DFT results

According to DFT-r2SCAN, cubic Mg<sub>3</sub>Si<sub>6</sub>As<sub>8</sub> (P4<sub>3</sub>32) has a hull distance of 0.0 meV atom⁻¹, a crystal binding energy relative to isolated atoms of 3.63 eV atom⁻¹ and a ρ of 3.53 g cm⁻³.
At the DFT-r2SCAN level, HfFeSi (Pnma) shows a dω/dP of the highest-frequency phonon of 3.6 cm-1/GPa, a Gruneisen parameter of the highest phonon mode of 1.51, a lowest mode Grüneisen constant from 50 cm-1 upwards of 1.3 and a bulk modulus B of 164 GPa.
According to DFT-r2SCAN, monoclinic K<sub>2</sub>Ag<sub>2</sub>TeO<sub>6</sub> (C2/m) has a tellurium 5p occupation number per atom of 1.2, an occupied Te 5p band center relative to the valence band maximum of -5.68 eV, an oxygen 2p occupation number per atom of 5.0 and an occupied O 2p band center relative to the valence band maximum of -2.92 eV.
According to DFT-r2SCAN, Hf6ZnAl (P4/mmm) has a bare Drude plasma energy of 3.26 eV, a lowest plasmon energy of 17.13 eV, a −ε<sub>1</sub>/ε<sub>2</sub> at 633 nm of 0.11, a solar energy absorption of an opaque layer of 38 %, a VLT (10 nm film) of 19 % and a width of the hyperbolic region of 0.00 eV.
According to r2SCAN with HSE06 band edges, oxygen substituting for fluorine in monoclinic ZrF<sub>4</sub> (P2<sub>1</sub>/c) (site 4e at 0.01 0.04 0.71) has a ZPL energy for electron capture by the 0 charge state of 4.31 eV, a relaxation energy for electron capture in charge state 0 of 2.08 eV, a ⟨ħω⟩ (e⁻ capture, initial q = 0) of 49 meV, a Huang–Rhys factor (lower bound) for electron capture in the 0 charge state of 42.9, a classical barrier for electron capture by multiphonon emission at a center of charge 0 of 0.60 eV and an E<sub>em</sub> (radiative e⁻ capture, initial charge 0) of 2.23 eV.
According to DFT-r2SCAN, trigonal NbWFe<sub>4</sub> (P-3m1) has a niobium 4d occupation number per atom of 4.4, an E<sub>F</sub>-referenced center of mass of the occupied Nb 4d partial DOS of -2.42 eV, a tungsten 5d occupation number per atom of 5.1, an E<sub>F</sub>-referenced center of mass of the occupied W 5d partial DOS of -2.52 eV, an iron 3d occupation number per atom of 6.7 and an E<sub>F</sub>-referenced center of mass of the occupied Fe 3d partial DOS of -2.76 eV.
According to DFT-HSE06, a substitutionally disordered alloy of Cd<sub>0.257</sub>Hg<sub>0.743</sub>Te (F-43m) has a computed E<sub>g</sub>^SOC of 0.07 eV and a computed bowing parameter b of the energy gap of 0.08 eV.
At the r2SCAN with HSE06 band edges level, Ni<sub>3</sub>Ge deposited on Ge (001) shows a barrier height Φ<sub>Bn</sub> of 0.731 eV and a barrier height Φ<sub>Bp</sub> of -0.0788 eV.